Computed values

Compound & Space group & Functional & Result \\
\hline
zircon-type yttrium orthovanadate & - & DFT-r2SCAN & volume of the unit cell (Z = 4) 320.1 Å³ \\
orthorhombic YMg$_4$Pd & #51 & DFT-r2SCAN & volume of the conventional unit cell 268.8 Å³; number of formula units Z 2 \\
tetragonal Nb$_6$CrRh & #139 & DFT-r2SCAN & unit-cell volume (Z = 2) 266.9 Å³ \\
tetragonal Fe$_4$CoPt$_5$ & #123 & EAM (force field) & unit cell volume 128.5 Å³; number of atoms in the cell 10 \\
NaMoO3 & Pm-3m & DFT-r2SCAN & cell volume (Z = 1) 57.75 Å³ \\
orthorhombic K$_2$CuNbS$_4$ & #70 & revTPSS & cell volume V (64 atoms) 1717 Å³ \\
orthorhombic Si$_2$GeO$_6$ & #21 & DFT (LDA) & cell volume (Z = 2) 253.3 Å³ \\
lanthanum zirconate pyrochlore & - & r2SCAN+rVV10 & unit cell volume 1254 Å³; number of formula units Z 8 \\
monoclinic SrCaLaTaO$_6$ & #8 & DFT-r2SCAN & conventional cell volume (20 atoms) 294.5 Å³; volume per atom 14.72 Å³ \\
CuAu-ordered GaInSb$_2$ & - & DFT-PBEsol & conventional cell volume (4 atoms) 126.2 Å³; volume per atom 31.55 Å³ \\
triclinic Ag$_2$Cu$_3$O$_6$ & #2 & DFT-r2SCAN & unit cell volume 132.3 Å³; number of atoms in the cell 11 \\
PtV & P4/mmm & AM05 & unit-cell volume 27.37 Å³; number of atoms in the cell 2 \\
ZrCoSi & P63mc & DFT-r2SCAN & cell volume 90.04 Å³; number of atoms in the cell 6; volume per atom 15.01 Å³ \\
orthorhombic Ga$_2$HfZrP$_4$F$_2$ & #44 & DFT-PBEsol & cell volume V (20 atoms) 375.9 Å³ \\
cubic SrCa$_3$Ni & #221 & DFT-r2SCAN & volume of the conventional unit cell (Z = 1) 181.2 Å³ \\
monoclinic silicon & #12 & DFT-PBEsol & conventional cell volume 333.4 Å³; number of atoms in the cell 16 \\